According to DFT (r2SCAN), FeIn₂Si (P4₂/mnm, #136) has a density of 6.73 g/cm3, an energy above the convex hull of competing phases of 294 meV per atom, a cohesive energy of 3.38 eV atom⁻¹ and a density of states at the Fermi level of 0.53 per eV per atom.
According to DFT (r2SCAN), Ca3Bi2O7 (Cmc21) has a density of 6.10 g/cm3.
At the r2SCAN+rVV10 level, SbTe (P3̄m1, #164) shows a density of 6.39 g/cm3, an energy above the convex hull of competing phases of 5 meV per atom, a cohesive energy of 2.76 eV atom⁻¹ and a density of states at the Fermi level of 0.02 per eV per atom.
At the DFT (PBEsol) level, CuY₃N (Pm3̄m, #221) shows a density of 5.556 g/cm3, an average nearest-neighbor distance of 2.537 Å, a unit cell dimension a of 4.686 Å and an average distance from the Cu site to its 12 nearest neighbors of 3.314 Å.
According to r2SCAN+rVV10, CsLuP₂Se₇ (C2, #5) has a density of 4.66 g/cm3.
According to DFT (r2SCAN), TiTaN₂ (P6₃/mmc, #194) has a density of 10.59 g/cm3, a cohesive energy of 7.14 eV atom⁻¹ and a density of states at the Fermi level of 0.465 per eV per atom.
According to r2SCAN+rVV10, amorphous Se-Sb-Sn (16 at.% Sb and 9 at.% Sn, balance Se) (remark: a learned potential made the glass) has a density of 4.87 g/cm3.
At the r2SCAN+rVV10 level, amorphous zinc tin germanium oxide (Sn/(Zn+Sn+Ge) = 0.33, Ge/(Zn+Sn+Ge) = 0.28) (remark: a learned potential made the glass) shows a density of 5.633 g/cm3, a Young's modulus (Y) of 94.383 GPa, an average coordination number of the cations of 4.874, an average nearest-neighbor bond length of 1.973 Å and a formation energy E_f of -1.696 eV atom⁻¹.
According to r2SCAN+rVV10, ordered ZnTe₀.₇₅Se₀.₂₅ (P4̄3m, #215) has a density of 5.62 g/cm3, an energy above the convex hull of competing phases of 17 meV per atom and a cohesive energy of 2.69 eV atom⁻¹.
At the DFT (r2SCAN) level, Re₅NiOs₄ (Pmma, #51) shows a density of 20.80 g/cm3, an energy above the convex hull of competing phases of 14 meV per atom, a cohesive energy of 7.46 eV atom⁻¹ and a density of states at the Fermi level of 0.58 per eV per atom.
At the DFT (r2SCAN) level, Sc₂MoO₆ (Pc, #7) shows a density of 4.62 g/cm3, an energy above the convex hull of competing phases of 24 meV per atom and a cohesive energy of 6.50 eV atom⁻¹.
According to DFT (r2SCAN), BaPdO3 (P63/mmc) has a density of 6.541 g/cm3, an average nearest-neighbor distance of 2.182 Å, a unit cell dimension a of 5.704 Å, a cell length c of 5.257 Å and a shortest interatomic distance involving Pd of 2.013 Å.
According to r2SCAN+rVV10, ZnTe₂ (Pa3̄, #205) has a density of 6.66 g/cm3, an energy above the convex hull of competing phases of 128 meV per atom and a cohesive energy of 2.46 eV atom⁻¹.
According to DFT (PBEsol), CrCoB (Pnma, #62) has a density of 7.70 g/cm3, an energy above the convex hull of competing phases of -3 meV per atom and a density of states at the Fermi level of 0.52 per eV per atom.
At the r2SCAN+rVV10 level, SrHCl (strontium hydride chloride) (P4/nmm, #129) shows a density of 3.57 g/cm3, an energy above the convex hull of competing phases of -55 meV per atom and a cohesive energy of 3.75 eV atom⁻¹. When SrHCl (P4/nmm) is measured, the density is 3.48 g/cm³ (PbClF type, 298 K).
According to DFT (r2SCAN), YbNi₄In (F4̄3m, #216) has a density of 10.34 g/cm3, an energy above the convex hull of competing phases of -25 meV per atom, a cohesive energy of 4.14 eV atom⁻¹ and a density of states at the Fermi level of 0.82 per eV per atom.